Simulation summary

r2SCAN+U gives Np2ClF6 (space group Immm) a Drude plasma frequency of 0.56 eV, a Fermi-surface rms average of vF of 0.64 ×10⁵ m/s, a λ × ρ0 of 109 ×10⁻¹⁶ Ω m², a lowest plasma frequency ωp of 0.17 eV, a highest plasma frequency ωp in any direction of 0.93 eV and a product of resistivity and electron mean free path along the most favourable axis of 40.0 ×10⁻¹⁶ Ω m².
r2SCAN gives LaMn10Si2 (space group #5) a Drude plasma frequency of 1.49 eV, a Fermi-surface rms average of vF of 1.29 ×10⁵ m/s, a λ × ρ0 of 31.8 ×10⁻¹⁶ Ω m², a lowest plasma frequency ωp of 1.21 eV, a highest plasma frequency ωp in any direction of 1.70 eV and a product of resistivity and electron mean free path along the most favourable axis of 25.1 ×10⁻¹⁶ Ω m².
r2SCAN gives Ag6GaSb (space group P4/mmm) a Drude plasma frequency of 6.29 eV, a Fermi-surface rms average of vF of 9.78 ×10⁵ m/s, a λ × ρ0 of 12.9 ×10⁻¹⁶ Ω m², a lowest plasma frequency ωp of 5.18 eV, a highest plasma frequency ωp in any direction of 6.77 eV and a product of resistivity and electron mean free path along the most favourable axis of 11.3 ×10⁻¹⁶ Ω m².
r2SCAN gives Ca2Pd4Sn3As (space group #115) a Drude plasma frequency of 4.68 eV, a Fermi-surface rms average of vF of 6.31 ×10⁵ m/s, a λ × ρ0 of 14.9 ×10⁻¹⁶ Ω m², a lowest plasma frequency ωp of 2.85 eV, a highest plasma frequency ωp in any direction of 5.37 eV and a product of resistivity and electron mean free path along the most favourable axis of 11.2 ×10⁻¹⁶ Ω m².
r2SCAN gives TaRhPd6 (space group #139) a Drude plasma frequency of 3.83 eV, a Fermi-surface rms average of vF of 3.46 ×10⁵ m/s, a λ × ρ0 of 15.1 ×10⁻¹⁶ Ω m², a lowest plasma frequency ωp of 3.35 eV, a highest plasma frequency ωp in any direction of 4.04 eV and a product of resistivity and electron mean free path along the most favourable axis of 14.0 ×10⁻¹⁶ Ω m².
r2SCAN predicts that TaAl2 (space group Cmcm) has a Drude plasma frequency of 4.39 eV, a Fermi-surface rms average of vF of 6.59 ×10⁵ m/s, a λ × ρ0 of 17.9 ×10⁻¹⁶ Ω m², a lowest plasma frequency ωp of 3.55 eV, a highest plasma frequency ωp in any direction of 5.52 eV and a product of resistivity and electron mean free path along the most favourable axis of 11.6 ×10⁻¹⁶ Ω m².
r2SCAN gives Sc4Nb2Ga3C3 (space group #15) a Drude plasma frequency of 2.51 eV, a Fermi-surface rms average of vF of 3.20 ×10⁵ m/s, a λ × ρ0 of 26.0 ×10⁻¹⁶ Ω m², a lowest plasma frequency ωp of 1.51 eV, a highest plasma frequency ωp in any direction of 2.97 eV and a product of resistivity and electron mean free path along the most favourable axis of 18.9 ×10⁻¹⁶ Ω m².
r2SCAN gives Sc4AuS2 (space group Cmcm) a Drude plasma frequency of 2.46 eV, a Fermi-surface rms average of vF of 3.24 ×10⁵ m/s, a λ × ρ0 of 28.9 ×10⁻¹⁶ Ω m², a lowest plasma frequency ωp of 1.60 eV, a highest plasma frequency ωp in any direction of 3.45 eV and a product of resistivity and electron mean free path along the most favourable axis of 16.5 ×10⁻¹⁶ Ω m².
r2SCAN gives URh2Si2 (space group I4/mmm) a Drude plasma frequency of 2.51 eV, a Fermi-surface rms average of vF of 2.65 ×10⁵ m/s, a λ × ρ0 of 22.3 ×10⁻¹⁶ Ω m², a lowest plasma frequency ωp of 1.86 eV, a highest plasma frequency ωp in any direction of 2.78 eV and a product of resistivity and electron mean free path along the most favourable axis of 17.9 ×10⁻¹⁶ Ω m².
r2SCAN predicts that ordered CoGe0.5Si0.5 (space group #4) has a Drude plasma frequency of 0.93 eV, a Fermi-surface rms average of vF of 1.45 ×10⁵ m/s, a λ × ρ0 of 94.2 ×10⁻¹⁶ Ω m², a lowest plasma frequency ωp of 0.91 eV, a highest plasma frequency ωp in any direction of 0.95 eV and a product of resistivity and electron mean free path along the most favourable axis of 88.2 ×10⁻¹⁶ Ω m².
r2SCAN predicts that LaRh3Ge2 (space group Imma) has a Drude plasma frequency of 2.46 eV, a Fermi-surface rms average of vF of 5.29 ×10⁵ m/s, a λ × ρ0 of 45.1 ×10⁻¹⁶ Ω m², a lowest plasma frequency ωp of 1.80 eV, a highest plasma frequency ωp in any direction of 3.16 eV and a product of resistivity and electron mean free path along the most favourable axis of 31.8 ×10⁻¹⁶ Ω m².
r2SCAN gives FePd2Ag (space group #160) a Drude plasma frequency of 6.47 eV, a Fermi-surface rms average of vF of 6.67 ×10⁵ m/s, a λ × ρ0 of 9.11 ×10⁻¹⁶ Ω m², a lowest plasma frequency ωp of 5.34 eV, a highest plasma frequency ωp in any direction of 6.97 eV and a product of resistivity and electron mean free path along the most favourable axis of 7.48 ×10⁻¹⁶ Ω m².
r2SCAN gives BaSrMgTaO6 (space group #216) a Drude plasma frequency of 1.79 eV, a Fermi-surface rms average of vF of 2.00 ×10⁵ m/s, a λ × ρ0 of 32.0 ×10⁻¹⁶ Ω m² and a charge-current spin polarization Pj of -100 %.
r2SCAN gives La3Mg3Zn8 (space group #71) a Drude plasma frequency of 3.01 eV, a Fermi-surface rms average of vF of 3.44 ×10⁵ m/s, a λ × ρ0 of 21.8 ×10⁻¹⁶ Ω m², a lowest plasma frequency ωp of 2.43 eV, a highest plasma frequency ωp in any direction of 3.82 eV and a product of resistivity and electron mean free path along the most favourable axis of 14.0 ×10⁻¹⁶ Ω m².
r2SCAN gives CsCl-type TiNi a Drude plasma frequency of 5.87 eV, a Fermi-surface rms average of vF of 3.80 ×10⁵ m/s and a λ × ρ0 of 5.57 ×10⁻¹⁶ Ω m².
r2SCAN predicts that MgSc5N6 (space group C2/m) has a Drude plasma frequency of 2.96 eV, a Fermi-surface rms average of vF of 3.83 ×10⁵ m/s, a λ × ρ0 of 22.5 ×10⁻¹⁶ Ω m², a lowest plasma frequency ωp of 2.94 eV, a highest plasma frequency ωp in any direction of 2.99 eV and a product of resistivity and electron mean free path along the most favourable axis of 22.0 ×10⁻¹⁶ Ω m².
r2SCAN gives Mg2RhGa8 (space group #123) a Drude plasma frequency of 6.79 eV, a Fermi-surface rms average of vF of 9.54 ×10⁵ m/s, a λ × ρ0 of 10.7 ×10⁻¹⁶ Ω m², a lowest plasma frequency ωp of 5.85 eV, a highest plasma frequency ωp in any direction of 7.22 eV and a product of resistivity and electron mean free path along the most favourable axis of 9.80 ×10⁻¹⁶ Ω m².
r2SCAN gives Sc3Pd2Au2 (space group #12) a Drude plasma frequency of 3.28 eV, a Fermi-surface rms average of vF of 3.24 ×10⁵ m/s, a λ × ρ0 of 17.6 ×10⁻¹⁶ Ω m², a lowest plasma frequency ωp of 2.94 eV, a highest plasma frequency ωp in any direction of 3.65 eV and a product of resistivity and electron mean free path along the most favourable axis of 15.2 ×10⁻¹⁶ Ω m².
r2SCAN+U predicts that BaMn2Am2O7 (space group #139) has a Drude plasma frequency of 2.28 eV, a Fermi-surface rms average of vF of 3.47 ×10⁵ m/s, a λ × ρ0 of 43.8 ×10⁻¹⁶ Ω m², a lowest plasma frequency ωp of 0.07 eV, a highest plasma frequency ωp in any direction of 2.79 eV and a product of resistivity and electron mean free path along the most favourable axis of 29.2 ×10⁻¹⁶ Ω m².
r2SCAN predicts that NbO2 (space group #2) has a Drude plasma frequency of 2.45 eV, a Fermi-surface rms average of vF of 3.58 ×10⁵ m/s, a λ × ρ0 of 30.6 ×10⁻¹⁶ Ω m², a lowest plasma frequency ωp of 0.96 eV, a highest plasma frequency ωp in any direction of 3.40 eV and a product of resistivity and electron mean free path along the most favourable axis of 17.2 ×10⁻¹⁶ Ω m².
r2SCAN gives Li2La2Si3 (space group Cmcm) a Drude plasma frequency of 1.57 eV, a Fermi-surface rms average of vF of 3.94 ×10⁵ m/s, a λ × ρ0 of 84.3 ×10⁻¹⁶ Ω m², a lowest plasma frequency ωp of 1.07 eV, a highest plasma frequency ωp in any direction of 1.83 eV and a product of resistivity and electron mean free path along the most favourable axis of 65.9 ×10⁻¹⁶ Ω m².
r2SCAN gives Y3PtGa3Sn2 (space group P-62m) a Drude plasma frequency of 3.61 eV, a Fermi-surface rms average of vF of 5.12 ×10⁵ m/s, a λ × ρ0 of 20.6 ×10⁻¹⁶ Ω m², a lowest plasma frequency ωp of 3.45 eV, a highest plasma frequency ωp in any direction of 3.68 eV and a product of resistivity and electron mean free path along the most favourable axis of 20.1 ×10⁻¹⁶ Ω m².
r2SCAN gives Hf5FeZn4 (space group #123) a Drude plasma frequency of 2.66 eV, a Fermi-surface rms average of vF of 3.49 ×10⁵ m/s, a λ × ρ0 of 26.8 ×10⁻¹⁶ Ω m², a lowest plasma frequency ωp of 1.61 eV, a highest plasma frequency ωp in any direction of 3.05 eV and a product of resistivity and electron mean free path along the most favourable axis of 21.4 ×10⁻¹⁶ Ω m².
r2SCAN predicts that La2Pd4AuSn3 (space group P-4m2) has a Drude plasma frequency of 4.12 eV, a Fermi-surface rms average of vF of 4.88 ×10⁵ m/s, a λ × ρ0 of 15.3 ×10⁻¹⁶ Ω m², a lowest plasma frequency ωp of 3.03 eV, a highest plasma frequency ωp in any direction of 4.56 eV and a product of resistivity and electron mean free path along the most favourable axis of 12.7 ×10⁻¹⁶ Ω m².
r2SCAN predicts that CaNi4Ga8 (space group #139) has a Drude plasma frequency of 4.40 eV, a Fermi-surface rms average of vF of 6.02 ×10⁵ m/s, a λ × ρ0 of 16.2 ×10⁻¹⁶ Ω m², a lowest plasma frequency ωp of 3.71 eV, a highest plasma frequency ωp in any direction of 4.71 eV and a product of resistivity and electron mean free path along the most favourable axis of 14.5 ×10⁻¹⁶ Ω m².
r2SCAN predicts that YSc2RhAl3Si2 (space group Amm2) has a Drude plasma frequency of 2.71 eV, a Fermi-surface rms average of vF of 4.15 ×10⁵ m/s, a λ × ρ0 of 29.3 ×10⁻¹⁶ Ω m², a lowest plasma frequency ωp of 2.59 eV, a highest plasma frequency ωp in any direction of 2.82 eV and a product of resistivity and electron mean free path along the most favourable axis of 24.2 ×10⁻¹⁶ Ω m².
r2SCAN gives RuBiAsO (space group #129) a Drude plasma frequency of 2.81 eV, a Fermi-surface rms average of vF of 4.09 ×10⁵ m/s, a λ × ρ0 of 29.0 ×10⁻¹⁶ Ω m², a lowest plasma frequency ωp of 1.40 eV, a highest plasma frequency ωp in any direction of 3.30 eV and a product of resistivity and electron mean free path along the most favourable axis of 21.1 ×10⁻¹⁶ Ω m².
r2SCAN+rVV10 gives Sr2LaSb2 (space group #164) a Drude plasma frequency of 1.80 eV, a Fermi-surface rms average of vF of 3.25 ×10⁵ m/s, a λ × ρ0 of 51.7 ×10⁻¹⁶ Ω m², a lowest plasma frequency ωp of 1.54 eV, a highest plasma frequency ωp in any direction of 1.91 eV and a product of resistivity and electron mean free path along the most favourable axis of 46.7 ×10⁻¹⁶ Ω m².
r2SCAN predicts that ZnTi5N6 (space group #12) has a Drude plasma frequency of 4.75 eV, a Fermi-surface rms average of vF of 4.78 ×10⁵ m/s, a λ × ρ0 of 11.2 ×10⁻¹⁶ Ω m², a lowest plasma frequency ωp of 3.65 eV, a highest plasma frequency ωp in any direction of 5.71 eV and a product of resistivity and electron mean free path along the most favourable axis of 8.00 ×10⁻¹⁶ Ω m².
r2SCAN+rVV10 gives Ba2Pd6BiTe (space group #12) a Drude plasma frequency of 2.69 eV, a Fermi-surface rms average of vF of 4.35 ×10⁵ m/s, a λ × ρ0 of 31.4 ×10⁻¹⁶ Ω m², a lowest plasma frequency ωp of 2.52 eV, a highest plasma frequency ωp in any direction of 2.90 eV and a product of resistivity and electron mean free path along the most favourable axis of 27.7 ×10⁻¹⁶ Ω m².
r2SCAN predicts that WNi4Pt4 (space group #139) has a Drude plasma frequency of 4.43 eV, a Fermi-surface rms average of vF of 3.20 ×10⁵ m/s, a λ × ρ0 of 9.55 ×10⁻¹⁶ Ω m², a lowest plasma frequency ωp of 3.98 eV, a highest plasma frequency ωp in any direction of 4.64 eV and a product of resistivity and electron mean free path along the most favourable axis of 8.81 ×10⁻¹⁶ Ω m².
r2SCAN gives ScRhSb2 (space group P-3m1) a Drude plasma frequency of 3.26 eV, a Fermi-surface rms average of vF of 4.72 ×10⁵ m/s, a λ × ρ0 of 25.4 ×10⁻¹⁶ Ω m², a lowest plasma frequency ωp of 3.24 eV, a highest plasma frequency ωp in any direction of 3.28 eV and a product of resistivity and electron mean free path along the most favourable axis of 23.3 ×10⁻¹⁶ Ω m².